DFT-r2SCAN predicts that orthorhombic BaGa$_{2}$Se$_{4}$ (011) [Cccm] has a specific surface energy of 0.3 J m-2. DFT-r2SCAN predicts that monoclinic YPd$_{2}$In$_{2}$ (012) [P2$_{1}$/m] has a specific surface energy of 1.1 J m-2. DFT-PBEsol predicts that tetragonal MgPt$_{2}$Be$_{2}$ (111) [P4$_{2}$/mnm] has a specific surface energy of 1.9 J m-2. DFT-r2SCAN predicts that tetragonal Nb$_{3}$Ga$_{2}$ (100) [P4/mbm] (terminated by a half-occupied layer of Nb over Ga) has a specific surface energy of 2.4 J m-2. r²SCAN+rVV10 gives trigonal Ni$_{4}$B$_{9}$N$_{9}$Br$_{8}$ (0001) [P3m1] a specific surface energy of 0.1 J m-2. r²SCAN+rVV10 gives orthorhombic CeSb$_{2}$ (021) [Cmce] a specific surface energy of 0.9 J m-2. r²SCAN+rVV10 predicts that the (20-1) surface of Tl2Cu2Hf3Se8 [C2/m] (ending in Tl over Se) has a specific surface energy of 0.3 J m-2. PET-MAD-S 1.6 (machine-learned potential) predicts that the (11-20) surface of Pb2CdSeTe2 [P3m1] (8.7 Å film) has a specific surface energy of 0.2 J m-2. DFT-r2SCAN gives monoclinic HoRuSi$_{2}$ (111) [P2$_{1}$/m] a specific surface energy of 1.5 J m-2. DFT-r2SCAN gives cubic HfOS (210) [P2$_{1}$3] (terminated by O over OS) a specific surface energy of 1.1 J m-2. DFT-r2SCAN predicts that monoclinic Sr$_{3}$B$_{2}$S$_{6}$ (110) [C2/c] (terminated by Sr over S) has a specific surface energy of 0.4 J m-2. DFT-r2SCAN predicts that the (013) surface of Sr2Th4H13 [Pmm2] has a specific surface energy of 0.8 J m-2.